| Crystal | Space group | Case | Method | Remark | Result |
|---|---|---|---|---|---|
| Mg5SeS4 | I4/mmm | Se_S defect, Wyckoff site 4e at 0, 0, 0.1, growth conditions giving the lowest defect formation energy | r²SCAN with HSE06 band edges | - | defect formation energy of the +2 charge state for E_F at the valence band edge 0.10 eV; defect formation energy of the +1 charge state for E_F at the valence band edge -0.14 eV; defect formation energy of the 0 charge state for E_F at the valence band edge 0.04 eV |
| Zr3NiIrPtAl3 | P-6 | - | r²SCAN | - | average interband dielectric loss factor ε″ over the 800–2500 nm band 29 |
| tungsten diarsenide (WAs2) | Cmc21 | - | r²SCAN | - | principal component of the electric field gradient at the tungsten site 14.5 ×10²¹ V/m²; tungsten electric field gradient (EFG) asymmetry parameter 0.88 |
| Zr2AsPS2 | Imm2 | As 3d core electrons, reference: arsenic, in space group 166 | r²SCAN | - | binding energy with respect to E_F 40.16 eV; ΔBE -1.54 eV; initial-state contribution to the core-level shift -1.50 eV; relaxation contribution to the binding energy shift -0.04 eV |
| SrCa2MgPd | P4/mmm | - | r²SCAN | - | Drude plasma frequency 3.55 eV; root-mean-square Fermi velocity 5.38 ×10⁵ m/s; ρ_0 × λ 22.6 ×10⁻¹⁶ Ω m²; ħω_p,min 3.42 eV; ω_p,max 3.79 eV; resistivity × MFP along the best axis 19.8 ×10⁻¹⁶ Ω m² |
| LiMg6Zn3Be3ScS14 | Pm | - | r²SCAN | - | density ρ 2.95 g/cc; E_hull (compound itself excluded from the hull) 50 meV per atom; cohesive energy (E_coh) 4.04 eV per atom |
| silver pyrosilicate (Ag6Si2O7) | P2/c | - | r²SCAN shifted to the HSE06 gap | - | computed onset energy in excess of the band gap E_g 0.71 eV; optical absorption edge at 10 μm⁻¹ (direct transitions only) 2.88 eV; α_dir(589 nm) 0.92 per μm; maximum theoretical PV efficiency for a 0.5-micrometer-thick absorber (direct absorption only) 15.3 % |
| Ca3MgMnO6 | R-3c | - | r²SCAN+U | - | highest lattice vibrational frequency 681 cm^-1; zone-center wavenumber ν_LO of the highest longitudinal mode 681 cm^-1; mean vibrational frequency 349 cm^-1; Debye temp. (from avg. phonon frequency) 670 K; maximum phonon gap 0 cm^-1; zero-point energy 64.9 meV per atom |
| Tl4O3 | P21/m | positive charge carriers (holes) | r²SCAN with spin–orbit coupling | The undoped crystal's own electrons and holes change the coefficient by 10 μV/K or more up to 10¹⁸ per cm³ at 900 K, and the second set's often at heavier doping and lower temperature too. Those values hang on the gap, and on giving electrons and holes the same relaxation time. r2SCAN usually makes a gap too narrow. HSE06 gives these bands a gap of 1.19 eV | S (600 K, doping 1e+18 cm⁻³) 630 μV/K; S (600 K, doping 1e+19 cm⁻³) 434 μV/K; S (600 K, doping 1e+20 cm⁻³) 247 μV/K; S (600 K, doping 1e+21 cm⁻³) 111 μV/K |
| Y5Ni2Sb | I4/mcm | - | GGA-PBEsol | - | computed electronic band gap 0.00 eV |
| La2Te2S | R-3m | - | r²SCAN+D3(BJ) | - | volume 35.5 A^3/atom |
| α-LiSiON | - | 600 K | r²SCAN | - | cutoff frequency for 50% of the phonon heat transport in 100 nm grains 145 cm^-1; cutoff frequency for 90% of the phonon heat transport in 100 nm grains 587 cm^-1 |
| strontium chromite (SrCrO3) | P21/m | - | r²SCAN+U | - | elastic modulus c46 -4.5 GPa |
| LuMgHf2N4 | Imma | - | r²SCAN | - | K_0 218 GPa |
| MgCoCr4O8 | F-43m | at 300 K | r²SCAN+U | - | phonon thermal conductivity 49 W m-1 K-1; lattice thermal conductivity κ_l in the absence of isotopic disorder 50 W m-1 K-1; κ_L at 100 nm grain size 17 W m-1 K-1; phononic thermal diffusivity 17 mm²/s; constant-volume heat capacity 2.86 MJ/(m³ K); anharmonic phonon line width in % of frequency (heat-capacity-weighted average) 0.43 |
| Ca2CoRhO6 | P-1 | (010) surface, ending in Ca over O and, on the other side, ending in O over Rh | r²SCAN | - | surface energy γ̄ (mean of top and bottom surfaces) 1.42 J/m2; mean tensile surface stress averaged over in-plane directions 0.0 N/m |
| GdSeF | P4/nmm | - | r²SCAN | - | largest magnetic moment from the spin density integrated over an atomic sphere 6.93 μ_B |
| CaPtGa2 | Cmcm | neutral Pt vacancy, Pt-rich | r²SCAN | - | formation energy before relaxation 2.88 eV; net magnetic moment change Δμ 0.0 μ_B |
| strontium metaphosphate (SrP2O6) | P-1 | - | r²SCAN | - | energy spacing of the two uppermost valence bands 0.04 eV |
| CsKNaSb | P-3m1 | - | r²SCAN+rVV10 shifted to the HSE06 gap | - | long-wavelength refractive index 2.57; electronic contribution to the dielectric constant 6.59; RI at 589 nm 3.14; Δn (long-wavelength limit) 0.058; double refraction for 589 nm light 0.003; optical absorption edge at 1 μm⁻¹ (direct transitions only) 1.27 eV |
| cubic plutonium(III) oxide | - | - | r²SCAN | - | O magnetic moment -0.05 μ_B |
| PdGeF6 | R-3 | - | HSE | - | computed electronic band gap 4.33 eV |
| BiFe3O6 | P212121 | - | r²SCAN+U+rVV10 | - | formation energy from the elements -1.59 eV per atom |
| Na3NpHf2N6 | C2/m | - | r²SCAN shifted to the HSE06 gap | - | refractive index at 589 nm normal to the ab plane 2.65; index of refraction for a-polarized light (589 nm) 3.18; refractive index n along [010] at λ = 589 nm 3.21 |